## LaPd2Al3 in P6/mmm
r2SCAN results
wavelength of the reflectance dip: 660 nm
R at the reflectance dip: 51 %

## Fr2NaCdF6 in Fm-3m
r2SCAN results
wavelength of the reflectance dip: 490 nm
R at the reflectance dip: 0.0 %

## CaCuSn in Pnma
r2SCAN results
wavelength of the reflectance dip: 740 nm
R at the reflectance dip: 36 %

## CaIrZnGe2 in I-4m2
r2SCAN results
wavelength of the reflectance dip: 610 nm
R at the reflectance dip: 37 %

## Ge5Se4S in C2/m
r2SCAN results
wavelength of the reflectance dip: 410 nm
R at the reflectance dip: 65 %

## IrGaGe in F-43m
r2SCAN results
wavelength of the reflectance dip: 570 nm
R at the reflectance dip: 43 %

## CrMn2Ni9 in P4/mmm
r2SCAN results
wavelength of the reflectance dip: 700 nm
R at the reflectance dip: 51 %

## PaFe3B in Pm-3m
r2SCAN results
wavelength of the reflectance dip: 560 nm
R at the reflectance dip: 51 %

## BaMgAu4Sn2 in R-3m
r2SCAN results
wavelength of the reflectance dip: 500 nm
R at the reflectance dip: 58 %

## Nb4GaAlC2 in P-6m2
r2SCAN results
wavelength of the reflectance dip: 470 nm
R at the reflectance dip: 44 %

## Ra5HO4 in C2/m
r2SCAN results
wavelength of the reflectance dip: 700 nm
R at the reflectance dip: 1 %

## Y3Ni2RhIn3 in P-62m
r2SCAN results
wavelength of the reflectance dip: 620 nm
R at the reflectance dip: 47 %

## Y3NiGa3Sn2 in P-62m
r2SCAN results
wavelength of the reflectance dip: 480 nm
R at the reflectance dip: 49 %

## Th4GeTe4 in C2/m
r²SCAN+rVV10 results
wavelength of the reflectance dip: 700 nm
R at the reflectance dip: 19 %

## Sr2CoFeO6 in I4/mmm
r²SCAN+U results
wavelength of the reflectance dip: 700 nm
R at the reflectance dip: 31 %

## TaCr3Ga2C2 in P3m1
r2SCAN results
wavelength of the reflectance dip: 690 nm
R at the reflectance dip: 47 %